Computed values

Compound  Symmetry  Case  Theory  Result
NaLiBeGeSe4  I-4  -0.5% uniaxial strain along [001]  DFT (r2SCAN)  computed direct band gap 2.733 eV
Ca3AuIn3Ge2  P-62m  -  hybrid DFT (HSE06)  computed bandgap energy 0.00 eV
RhAu2Zn5  I4/mmm  -  DFT (r2SCAN)  ω_p 6.63 eV; RMS Fermi velocity 9.82 ×10⁵ m/s; product of electrical resistivity ρ and carrier mean free path λ 11.4 ×10⁻¹⁶ Ω m²; lowest plasma frequency ω_p 5.17 eV; largest intraband plasma frequency 7.25 eV; product of bulk resistivity and mean free path (ρ_0λ) along the optimal axis 9.60 ×10⁻¹⁶ Ω m²
monoclinic CsHgN  C2/m  -  hybrid DFT (HSE06)  computed bandgap energy 0.00 eV